Computed values

trigonal Cd1 Se2 Zn1 (P3m1) was studied in GGA-PBE, where its unit-cell volume equals 105.9 Å³ and its number of formula units Z equals 1. Within MACE-MPA-0+D3(BJ) (machine-learned potential), trigonal Bi2 Ca1 Mg2 (P-3m1) is found to have a unit-cell volume (Z = 1) of 146.2 Å³ and a volume per atom of 29.24 Å³. Within GGA-PBEsol, PtO (P63mc) is found to have a unit-cell volume (4 atoms) of 47.83 Å³. tetragonal Al1 In1 O3 (I4/mcm) was studied in GGA-PBEsol, where its unit-cell volume equals 198.3 Å³ and its number of formula units Z equals 4. MgSnAsP (I212121) was studied in r2SCAN+rVV10, where its unit-cell volume (16 atoms) equals 416.3 Å³. monoclinic Cu3 Ge3 Hf4 Ir2 Sc1 Sn2 (C2) was studied in r²SCAN, where its unit-cell volume equals 568.5 Å³ and its number of formula units Z equals 2. Within r²SCAN, tetragonal Al1 Tc2 (I4/mmm) is found to have a unit-cell volume (Z = 2) of 83.46 Å³ and a volume per atom of 13.91 Å³. Within GGA-PBEsol, CaYAg2Ga4 (Amm2) is found to have a unit-cell volume of 304.5 Å³ and a number of formula units Z of 2.